Simulation summary

Calculations on Li3Cr4O8 (space group R-3m) with r2SCAN+U shifted to the HSE06 gap yield a calculated optical absorption onset relative to Eg of 0.05 eV, an energy at which direct absorption first reaches 10 per micrometre of 2.13 eV and an ideal solar cell efficiency η (thickness L = 0.5 μm, direct absorption) of 20.0 %.
With r2SCAN shifted to the HSE06 gap, we obtain for Ce2O2Te (space group I4/mmm) a calculated optical absorption onset relative to Eg of 0.27 eV, an energy at which direct absorption first reaches 10 per micrometre of 2.97 eV, an optical absorption coefficient for vertical transitions at a wavelength of 589 nm of 0.00 per μm and an ideal solar cell efficiency η (thickness L = 0.5 μm, direct absorption) of 7.3 %.
Calculations on Sr3Al2Bi4 (space group C2/c) with r2SCAN shifted to the HSE06 gap + spin-orbit coupling yield a calculated optical absorption onset relative to Eg of 0.02 eV, an energy at which direct absorption first reaches 10 per micrometre of 1.50 eV, an optical absorption coefficient for vertical transitions at a wavelength of 589 nm of 33 per μm and an ideal solar cell efficiency η (thickness L = 0.5 μm, direct absorption) of 1.7 %.
Calculations on Ce2PuS6 (space group Immm) with r2SCAN shifted to the HSE06 gap yield a calculated optical absorption onset relative to Eg of 0.33 eV, an energy at which direct absorption first reaches 10 per micrometre of 1.88 eV, an optical absorption coefficient for vertical transitions at a wavelength of 589 nm of 35 per μm and an ideal solar cell efficiency η (thickness L = 0.5 μm, direct absorption) of 23.2 %.
With r2SCAN shifted to the HSE06 gap, we obtain for CaGeSe2 (space group P4/mmm) a calculated optical absorption onset relative to Eg of 0.16 eV, an energy at which direct absorption first reaches 10 per micrometre of 1.47 eV, an optical absorption coefficient for vertical transitions at a wavelength of 589 nm of 52 per μm and an ideal solar cell efficiency η (thickness L = 0.5 μm, direct absorption) of 23.4 %.
With r2SCAN+rVV10 shifted to the HSE06 gap, we obtain for Tl2HoErSe4 (space group P2/m) (remark: 4f levels left out) a calculated optical absorption onset relative to Eg of 1.33 eV, an energy at which direct absorption first reaches 10 per micrometre of 3.45 eV, an optical absorption coefficient for vertical transitions at a wavelength of 589 nm of 0.00 per μm and an ideal solar cell efficiency η (thickness L = 0.5 μm, direct absorption) of 2.8 %.
Calculations on Sr2Sn (space group Pnma) with r2SCAN shifted to the HSE06 gap yield a calculated optical absorption onset relative to Eg of 0.23 eV, an energy at which direct absorption first reaches 10 per micrometre of 1.46 eV, an optical absorption coefficient for vertical transitions at a wavelength of 589 nm of 64 per μm and an ideal solar cell efficiency η (thickness L = 0.5 μm, direct absorption) of 15.7 %.
With r2SCAN+rVV10 shifted to the HSE06 gap, we obtain for K2Pb2Se2S (space group C2/m) a calculated optical absorption onset relative to Eg of 0.67 eV, an energy at which direct absorption first reaches 10 per micrometre of 2.27 eV and an ideal solar cell efficiency η (thickness L = 0.5 μm, direct absorption) of 17.2 %.
Calculations on CsCuIrBr6 (space group C2) with r2SCAN+rVV10 shifted to the HSE06 gap yield a calculated optical absorption onset relative to Eg of 0.06 eV, an energy at which direct absorption first reaches 10 per micrometre of 1.61 eV, an optical absorption coefficient for vertical transitions at a wavelength of 589 nm of 11 per μm and an ideal solar cell efficiency η (thickness L = 0.5 μm, direct absorption) of 27.2 %.
With r2SCAN shifted to the HSE06 gap, we obtain for Cs2RbIrO4 (space group I-4m2) a calculated optical absorption onset relative to Eg of 0.15 eV, an energy at which direct absorption first reaches 10 per micrometre of 2.75 eV, an optical absorption coefficient for vertical transitions at a wavelength of 589 nm of 1.5 per μm and an ideal solar cell efficiency η (thickness L = 0.5 μm, direct absorption) of 14.6 %.
With r2SCAN+rVV10 shifted to the HSE06 gap, we obtain for ordered TlBr0.5Cl0.5 (space group P4/mmm) a calculated optical absorption onset relative to Eg of 0.18 eV, an energy at which direct absorption first reaches 10 per micrometre of 3.85 eV, an optical absorption coefficient for vertical transitions at a wavelength of 589 nm of 0.00 per μm and an ideal solar cell efficiency η (thickness L = 0.5 μm, direct absorption) of 5.9 %.
With r2SCAN shifted to the HSE06 gap, we obtain for KCuZnF6 (space group Imma) a calculated optical absorption onset relative to Eg of 0.14 eV, an energy at which direct absorption first reaches 10 per micrometre of 3.18 eV, an optical absorption coefficient for vertical transitions at a wavelength of 589 nm of 0.00 per μm and an ideal solar cell efficiency η (thickness L = 0.5 μm, direct absorption) of 6.2 %.
With r2SCAN shifted to the HSE06 gap, we obtain for Dy3ReO7 (space group C222_1) (remark: 4f levels left out) a calculated optical absorption onset relative to Eg of 0.19 eV, an energy at which direct absorption first reaches 10 per micrometre of 3.16 eV, an optical absorption coefficient for vertical transitions at a wavelength of 589 nm of 1.7 per μm and an ideal solar cell efficiency η (thickness L = 0.5 μm, direct absorption) of 15.9 %.
With r2SCAN+U shifted to the HSE06 gap, we obtain for Sr6MgW4O18 (space group P1) a calculated optical absorption onset relative to Eg of 0.07 eV, an energy at which direct absorption first reaches 10 per micrometre of 4.55 eV, an optical absorption coefficient for vertical transitions at a wavelength of 589 nm of 0.18 per μm and an ideal solar cell efficiency η (thickness L = 0.5 μm, direct absorption) of 13.8 %.
With r2SCAN+rVV10 shifted to the HSE06 gap, we obtain for AcPtBr (space group P-3m1) a calculated optical absorption onset relative to Eg of 0.26 eV, an energy at which direct absorption first reaches 10 per micrometre of 1.38 eV, an optical absorption coefficient for vertical transitions at a wavelength of 589 nm of 20 per μm and an ideal solar cell efficiency η (thickness L = 0.5 μm, direct absorption) of 25.3 %.
Calculations on ScTaRh2Bi2 (space group Pmn21) with r2SCAN shifted to the HSE06 gap yield a calculated optical absorption onset relative to Eg of 0.19 eV, an energy at which direct absorption first reaches 10 per micrometre of 1.75 eV, an optical absorption coefficient for vertical transitions at a wavelength of 589 nm of 19 per μm and an ideal solar cell efficiency η (thickness L = 0.5 μm, direct absorption) of 27.0 %.
With r2SCAN+U shifted to the HSE06 gap, we obtain for PaV(PO4)2 (space group P-3m1) a calculated optical absorption onset relative to Eg of 0.24 eV, an energy at which direct absorption first reaches 10 per micrometre of 2.43 eV, an optical absorption coefficient for vertical transitions at a wavelength of 589 nm of 0.00 per μm and an ideal solar cell efficiency η (thickness L = 0.5 μm, direct absorption) of 13.8 %.
With r2SCAN+U shifted to the HSE06 gap, we obtain for NaCeTi2O6 (space group Pmn2_1) a calculated optical absorption onset relative to Eg of 0.04 eV, an energy at which direct absorption first reaches 10 per micrometre of 4.46 eV, an optical absorption coefficient for vertical transitions at a wavelength of 589 nm of 3.9 per μm and an ideal solar cell efficiency η (thickness L = 0.5 μm, direct absorption) of 22.6 %.
Calculations on Fr2AgCl5 (space group I4mm) with r2SCAN+rVV10 shifted to the HSE06 gap yield a calculated optical absorption onset relative to Eg of 0.25 eV, an energy at which direct absorption first reaches 10 per micrometre of 1.30 eV, an optical absorption coefficient for vertical transitions at a wavelength of 589 nm of 0.35 per μm and an ideal solar cell efficiency η (thickness L = 0.5 μm, direct absorption) of 23.3 %.
With r2SCAN+rVV10 shifted to the HSE06 gap, we obtain for KLu5Se8 (space group C2/m) a calculated optical absorption onset relative to Eg of 0.41 eV, an energy at which direct absorption first reaches 10 per micrometre of 3.44 eV, an optical absorption coefficient for vertical transitions at a wavelength of 589 nm of 0.00 per μm and an ideal solar cell efficiency η (thickness L = 0.5 μm, direct absorption) of 6.0 %.
Calculations on SeS2 (space group P1) with r2SCAN+rVV10 shifted to the HSE06 gap yield a calculated optical absorption onset relative to Eg of 0.09 eV, an energy at which direct absorption first reaches 10 per micrometre of 2.34 eV, an optical absorption coefficient for vertical transitions at a wavelength of 589 nm of 0.00 per μm and an ideal solar cell efficiency η (thickness L = 0.5 μm, direct absorption) of 17.7 %.
Calculations on Rb2CoNpO6 (space group I4/mmm) with r2SCAN+U shifted to the HSE06 gap yield a calculated optical absorption onset relative to Eg of 0.62 eV, an energy at which direct absorption first reaches 10 per micrometre of 2.79 eV, an optical absorption coefficient for vertical transitions at a wavelength of 589 nm of 0.00 per μm and an ideal solar cell efficiency η (thickness L = 0.5 μm, direct absorption) of 6.7 %.
Calculations on HgIn2UI6 (space group P1) with r2SCAN+U shifted to the HSE06 gap yield a calculated optical absorption onset relative to Eg of 0.07 eV, an energy at which direct absorption first reaches 10 per micrometre of 3.64 eV, an optical absorption coefficient for vertical transitions at a wavelength of 589 nm of 2.3 per μm and an ideal solar cell efficiency η (thickness L = 0.5 μm, direct absorption) of 24.2 %.
With r2SCAN+U shifted to the HSE06 gap, we obtain for InWO4 (space group Cmmm) a calculated optical absorption onset relative to Eg of 0.35 eV, an energy at which direct absorption first reaches 10 per micrometre of 4.21 eV, an optical absorption coefficient for vertical transitions at a wavelength of 589 nm of 0.00 per μm and an ideal solar cell efficiency η (thickness L = 0.5 μm, direct absorption) of 12.8 %.